Formula & Symmetry & Theory & Result \\
\hline
CdGa4Bi4S & R3m & r2SCAN+rVV10 & nearest-neighbour Ga–S distance 2.32 Å; nearest-neighbour Cd–S distance 2.67 Å; nearest-neighbour Ga–Bi distance 2.71 Å \\
scheelite-type CaSeO$_{4}$ & - & DFT-r2SCAN & nearest-neighbour Se–O distance 1.65 Å; nearest-neighbour Ca–O distance 2.44 Å \\
Mn2Ni9Zn & P4/mmm & DFT-r2SCAN & minimum Ni–Ni interatomic distance 2.49 Å; nearest-neighbour Ni–Zn distance 2.49 Å; nearest-neighbour Mn–Ni distance 2.50 Å \\
monoclinic Ba$_{2}$Cu(BO$_{3}$)$_{2}$ & C2/m, no. 12 & DFT-r2SCAN & nearest-neighbour B–O distance 1.36 Å; nearest-neighbour Cu–O distance 1.95 Å; nearest-neighbour Ba–O distance 2.66 Å \\
orthorhombic Tl$_{2}$In$_{2}$TeSe$_{3}$ & Fmm2, no. 42 & r2SCAN+rVV10 & nearest-neighbour In–Se distance 2.62 Å; nearest-neighbour In–Te distance 2.80 Å; nearest-neighbour Tl–Se distance 3.47 Å \\
rhombohedral MgMnO$_{2}$ & R$\bar{3}$m, no. 166 & r2SCAN+U & nearest-neighbour Mg–O distance 2.12 Å; nearest-neighbour Mn–O distance 2.21 Å \\
Sn4S5 & I4/m & r2SCAN+rVV10 & nearest-neighbour Sn–S distance 2.69 Å \\
Eu(TeO3)Cl & Pnma & DFT-r2SCAN & nearest-neighbour Te–O distance 1.85 Å; nearest-neighbour Eu–O distance 2.23 Å; nearest-neighbour Eu–Cl distance 2.81 Å \\